formula & space group & case & theory & remark & result \\
\hline
ordered Ga$_{0.5}$Al$_{0.5}$P(112) & P$\bar{4}$m2, tetragonal & - & r2SCAN+rVV10 & - & surface ionization potential 5.78 eV \\
Cu10 Mn2 S13 Sb4 & I$\bar{4}$2m, tetragonal & - & r2SCAN with spin–orbit coupling & - & MAE density -0.086 MJ/m³; magnetocrystalline anisotropy energy -0.15 meV per magnetic atom \\
Al9 Co2 & P2$_1$/c, monoclinic & point defect V$_\text{Co}$ (q = 0), Co-rich & r²SCAN & - & formation energy of the unrelaxed defect 2.61 eV; ΔM$_{tot}$ 0.0 μB \\
Au4 Cd4 K5 & I4/m, tetragonal & - & r²SCAN & - & ΔH$_f$ -0.24 eV/atom \\
Ag2 Cl2 F1 & Cc, monoclinic & - & r²SCAN & - & μ$_{0M}$ 0.076 T; P(E$_F$) -29 % \\
Br1 S2 Sb2 Sc1 Se2 & C2/m, monoclinic & -1% uniaxial strain along [010] & r2SCAN+D3(BJ) & without LO-TO splitting & top zone-centre optical mode 300 1/cm \\
YZr2N3 & I4/mmm & interstitial O & r²SCAN & - & binding energy of an extra oxygen atom to the host lattice 1.68 eV; volume change on inserting one O atom 12.5 Å³; change in total cell magnetisation on addition of one oxygen atom 0.00 μB \\
Cu1 F6 Ir1 & P$\bar{1}$, triclinic & - & r2SCAN shifted to the HSE06 gap & - & calculated optical absorption onset relative to E$_g$ 0.05 eV; E$_{onset}$ (direct absorption, α = 10/μm) 2.17 eV; absorption coefficient at 589 nm from direct transitions 0.00 per μm; ideal solar conversion efficiency of a 0.5 micron thick PV cell without phonon-assisted absorption 19.8 % \\